Calculated properties

Crystal; Space group; Functional; Result
SnCu2Pd9; No. 123; r2SCAN; "imaginary part of the dielectric constant due to interband transitions at 0.5 eV 187; imaginary part of the dielectric constant due to interband transitions at 0.75 eV 74; imaginary part of the dielectric constant due to interband transitions at 1 eV 42; imaginary part of the dielectric constant due to interband transitions at 1.25 eV 32; imaginary part of the dielectric constant due to interband transitions at 1.5 eV 26; imaginary part of the dielectric constant due to interband transitions at 2 eV 17"
HoCu4Ag; F-43m; r2SCAN; "imaginary part of the dielectric constant due to interband transitions at 0.5 eV 160; imaginary part of the dielectric constant due to interband transitions at 0.75 eV 55; imaginary part of the dielectric constant due to interband transitions at 1 eV 20; imaginary part of the dielectric constant due to interband transitions at 1.25 eV 9.7; imaginary part of the dielectric constant due to interband transitions at 1.5 eV 11; imaginary part of the dielectric constant due to interband transitions at 2 eV 22"
Zn9LaCa2; No. 166; r2SCAN; "imaginary part of the dielectric constant due to interband transitions at 0.5 eV 90; imaginary part of the dielectric constant due to interband transitions at 0.75 eV 53; imaginary part of the dielectric constant due to interband transitions at 1 eV 58; imaginary part of the dielectric constant due to interband transitions at 1.25 eV 39; imaginary part of the dielectric constant due to interband transitions at 1.5 eV 33; imaginary part of the dielectric constant due to interband transitions at 2 eV 18"
YLa2CaAs4; No. 10; r2SCAN+rVV10; "imaginary part of the dielectric constant due to interband transitions at 3 eV 4.9; imaginary part of the dielectric constant due to interband transitions at 5 eV 8.3"
Bi4Ca2Ba3; No. 12; r2SCAN+rVV10; "imaginary part of the dielectric constant due to interband transitions at 0.5 eV 2.5; imaginary part of the dielectric constant due to interband transitions at 0.75 eV 2.6; imaginary part of the dielectric constant due to interband transitions at 1 eV 1.6; imaginary part of the dielectric constant due to interband transitions at 1.25 eV 1.6; imaginary part of the dielectric constant due to interband transitions at 1.5 eV 1.8; imaginary part of the dielectric constant due to interband transitions at 2 eV 8.5"
Hf3Co2Ir; P4/mmm; r2SCAN; "imaginary part of the dielectric constant due to interband transitions at 3 eV 16; imaginary part of the dielectric constant due to interband transitions at 5 eV 13"
AlAgCa2; No. 123; r2SCAN; "imaginary part of the dielectric constant due to interband transitions at 3 eV 8.9; imaginary part of the dielectric constant due to interband transitions at 5 eV 3.1"
CoMnB2; No. 38; r2SCAN; "imaginary part of the dielectric constant due to interband transitions at 3 eV 12; imaginary part of the dielectric constant due to interband transitions at 5 eV 9.4"
Sc8CN3S4; No. 166; r2SCAN; "imaginary part of the dielectric constant due to interband transitions at 0.5 eV 1.0; imaginary part of the dielectric constant due to interband transitions at 0.75 eV 0.49; imaginary part of the dielectric constant due to interband transitions at 1 eV 1.4; imaginary part of the dielectric constant due to interband transitions at 1.25 eV 1.7; imaginary part of the dielectric constant due to interband transitions at 1.5 eV 1.8; imaginary part of the dielectric constant due to interband transitions at 2 eV 3.0"
TiCuSi2; I4/mmm; r2SCAN; "imaginary part of the dielectric constant due to interband transitions at 3 eV 19; imaginary part of the dielectric constant due to interband transitions at 5 eV 12"
LaYIrZn; F-43m; r2SCAN; "imaginary part of the dielectric constant due to interband transitions at 3 eV 12; imaginary part of the dielectric constant due to interband transitions at 5 eV 9.5"
Zn3Sr4Sb8; No. 121; r2SCAN+rVV10; "imaginary part of the dielectric constant due to interband transitions at 0.5 eV 24; imaginary part of the dielectric constant due to interband transitions at 0.75 eV 12; imaginary part of the dielectric constant due to interband transitions at 1 eV 13; imaginary part of the dielectric constant due to interband transitions at 1.25 eV 6.5; imaginary part of the dielectric constant due to interband transitions at 1.5 eV 4.2; imaginary part of the dielectric constant due to interband transitions at 2 eV 2.4"